Computed values

At the DFT (r2SCAN) level, rhombohedral CuSrNaC4 (R3m, rhombohedral) shows a conventional cell volume (hexagonal axes) of 425.5 Å³ and a number of formula units Z of 3.
At the PET-OMat-S (machine-learned potential) level, tetragonal ZnNaSb (P4/nmm, tetragonal) shows a conventional cell volume (Z = 2) of 151.0 Å³.
According to r2SCAN+rVV10, hexagonal SnV3C2 (P63/mmc, hexagonal) has a conventional cell volume (12 atoms) of 140.8 Å³.
According to PET-MAD-S 1.6 (machine-learned potential), hexagonal ordered BaAgAs0.5P0.5 (P-6m2, hexagonal) has a conventional cell volume (6 atoms) of 161.7 Å³.
At the MS0 level, orthorhombic Al2Au2U (Cmme, orthorhombic) (remark: not the ground state) shows a conventional cell volume (Z = 4) of 389.4 Å³ and a volume per atom of 19.47 Å³.
According to SOGGA, tetragonal Lu2Pb2O5 (P4/mmm, tetragonal) has a conventional cell volume (Z = 1) of 143.5 Å³.
At the r2SCAN+U+rVV10 level, tetragonal FeK2Br4 (I-42m, tetragonal) shows a conventional cell volume of 637.4 Å³ and a number of formula units Z of 2.
At the DFT (PBEsol) level, B1 PbS shows a conventional cell volume (8 atoms) of 205.7 Å³ and a volume per atom of 25.71 Å³.
At the PET-MAD-S 1.6 (machine-learned potential) level, hexagonal GaRh3 (P63/mmc, hexagonal) shows a conventional cell volume (8 atoms) of 110.1 Å³.
According to HSE06+D3, chalcopyrite InCuTe2 has a conventional cell volume of 463.5 Å³ and a number of atoms in the cell of 16.
At the MACE-MPA-0 (machine-learned potential) level, SrFePtP2 (I-4m2) shows a conventional cell volume of 183.5 Å³ and a number of formula units Z of 2.
At the DFT (PBE) level, monoclinic Sn3SiO8 (C2/m, monoclinic) shows a conventional cell volume of 272.2 Å³, a number of formula units Z of 2 and a volume per atom of 11.34 Å³.
According to PET-OMat-S (machine-learned potential), CrMoN2 (P-3m1) has a conventional cell volume (4 atoms) of 37.02 Å³.
According to DFT (PBEsol), LaFeCN (P4/nmm) has a conventional cell volume (Z = 2) of 95.59 Å³.
According to HSEsol+SOC, tetragonal NbTiSb (I4mm, tetragonal) has a conventional cell volume (6 atoms) of 107.3 Å³ and a volume per atom of 17.88 Å³.
At the DFT (r2SCAN) level, hexagonal SnCuHf (P-6m2, hexagonal) shows a conventional cell volume (Z = 2) of 110.2 Å³.
At the DFT (r2SCAN) level, tetragonal BeCu6PdNi (I4mm, tetragonal) shows a conventional cell volume of 202.9 Å³ and a number of formula units Z of 2.
According to TM, tetragonal ZrO2 has a conventional cell volume of 68.00 Å³ and a number of atoms in the cell of 6.
At the DFT (r2SCAN) level, trigonal InBaGeH (P3m1, trigonal) shows a conventional cell volume (Z = 1) of 95.62 Å³.
At the DFT (PBEsol) level, rhombohedral Bi2S3 (R-3m, rhombohedral) shows a conventional cell volume (hexagonal axes) of 349.0 Å³ and a number of atoms in the cell of 15.
According to PET-MAD-S 1.6+D3(BJ) (machine-learned potential), tetragonal SnMg2Te4 (I-42m, tetragonal) has a conventional cell volume of 491.5 Å³, a number of formula units Z of 2 and a volume per atom of 35.11 Å³.
At the DFT (r2SCAN) level, trigonal CoLa8O (P-3m1, trigonal) shows a conventional cell volume of 648.6 Å³ and a number of formula units Z of 2.
At the DFT-LDA level, monoclinic SnY4SbSe2 (P2/m, monoclinic) shows a conventional cell volume (Z = 1) of 203.4 Å³ and a volume per atom of 25.42 Å³.
At the DFT (r2SCAN) level, tetragonal NiCs2F4 (I4/mmm, tetragonal) shows a conventional cell volume (14 atoms) of 258.3 Å³.
At the HISS level, trigonal Bi2Mn2Ca (P-3m1, trigonal) (remark: not the ground state) shows a conventional cell volume of 148.6 Å³ and a number of formula units Z of 1.
At the hybrid DFT (HSE06) level, SrGeO3 (Pm-3m) shows a conventional cell volume (Z = 1) of 54.73 Å³ and a volume per atom of 10.95 Å³.
According to r2SCAN+rVV10, O3-RhNaO2 has a conventional cell volume (hexagonal axes, Z = 3) of 127.2 Å³.
According to PET-OMAD-S+D3(BJ) (machine-learned potential), orthorhombic GaScN2 (Pmc21, orthorhombic) has a conventional cell volume of 99.01 Å³, a number of formula units Z of 2 and a volume per atom of 12.38 Å³.
According to r2SCAN+rVV10, Sn(OH)Br (C2/m) has a conventional cell volume of 293.8 Å³ and a number of atoms in the cell of 16.
At the r2SCAN+rVV10 level, Ca3SbBr3 (Pm-3m) shows a conventional cell volume of 223.2 Å³ and a number of formula units Z of 1.
According to DFT (r2SCAN), rhombohedral NiRuTaSi3 (R3m, rhombohedral) has a conventional cell volume (hexagonal axes, 18 atoms) of 271.2 Å³ and a volume per atom of 15.07 Å³.
According to PET-OMat-S (machine-learned potential), tetragonal Si5GeN8 (I-4, tetragonal) has a conventional cell volume of 281.7 Å³ and a number of formula units Z of 2.